DFT results

Task: estimate the PBEsol+DMFT result for Mg1 Pt2 Sr1 Ti1 [I-4m2].
Answer: electronic heat capacity coefficient γ 11.835 mJ/(mol K²)

Task: estimate the PBEsol+DMFT result for ordered CuCdS0.5Se1.5 [Cmmm] (on the lattice of Cu2Ge2SSe3).
Answer: electronic heat capacity coefficient γ 4.864 mJ/(mol K²)

Task: estimate the PBEsol+DMFT result for ordered NiSe1.5S0.5 [C2/m] (C2/m order with 42% unlike pairs).
Answer: electronic heat capacity coefficient γ 3.555 mJ/(mol K²)

Task: estimate the PBEsol+DMFT result for CsCl-type RhIn.
Answer: electronic heat capacity coefficient γ 4.452 mJ/(mol K²)

Q: What does PBEsol+DMFT give for C4 La1 Ni2 [I41/amd]?
A: The electronic heat capacity coefficient γ is 4.928 mJ/(mol K²).

Task: estimate the PBEsol+DMFT result for the (100) surface plane of Al3 Ru4 W1 [I4/mmm] (4.2 Å film).
Answer: electronic heat capacity coefficient γ 28.368 mJ/(mol K²)

Task: estimate the PBEsol+DMFT result for Co1 Ga5 La3 [P-62m].
Answer: electronic heat capacity coefficient γ 13.446 mJ/(mol K²)

Task: estimate the PBEsol+DMFT result for Ni1 P3 Rh4 Sr2 [P-4m2].
Answer: electronic heat capacity coefficient γ 26.40 mJ/(mol K²)

Q: What does PBEsol+DMFT give for the (11-20) surface plane of C2 Cr1 Ta1 V1 [R3m] (4.5 Å film)?
A: The electronic heat capacity coefficient γ is 9.735 mJ/(mol K²).

Task: estimate the PBEsol+DMFT result for Ag1 Co3 Ni2 [P4/mmm].
Answer: electronic heat capacity coefficient γ 174.96 mJ/(mol K²)

Q: What does PBEsol+DMFT give for the (001) surface of Ta2WMn [Pmma] (8.8 Å film)?
A: The electronic heat capacity coefficient γ is 8.944 mJ/(mol K²).

Task: estimate the PBEsol+DMFT result for B2 Co3 Ho1 [P6/mmm].
Answer: electronic heat capacity coefficient γ 8.568 mJ/(mol K²)